| Formula | Symmetry | Functional | CIELAB lightness L* | CIELAB a* | CIELAB yellow-blue coordinate b* | CIE 1976 a,b chroma |
|---|---|---|---|---|---|---|
| VPdPt2 | I4/mmm | r2SCAN | 84 | 0.00 | -3 | 3 |
| Ag6Mg6Sr | Immm, #71 | r2SCAN | 94 | -2 | 8 | 8 |
| WTi2Ge6 | C222, #21 | r2SCAN | 79 | -1 | 1 | 1 |
| GaAg3Ca2Ge4 | P-4m2, #115 | r2SCAN | 76 | 1 | -3 | 3 |
| V3Nb3B4 | Amm2, #38 | r2SCAN | 78 | 1 | 3 | 3 |
| NiRh2Ge | Fmmm, #69 | r2SCAN | 81 | 1 | 1 | 1 |
| La2Ir3AgSn4 | P-4m2 | r2SCAN | 73 | 2 | 5 | 5 |
| Rh2ZrLa | P4/mmm, #123 | r2SCAN | 77 | -1 | 9 | 10 |
| Pd8AlTe2 | C2/m | r2SCAN | 78 | 0.00 | 5 | 5 |
| RhNi3La2 | R-3m, #166 | r2SCAN | 77 | 1 | -4 | 4 |
| Au2CuGeSe4 | I-4, #82 | r2SCAN | 55 | 5 | -10 | 11 |
| Ba2PdPtGa6 | R-3m | r2SCAN | 82 | 4 | 0.00 | 4 |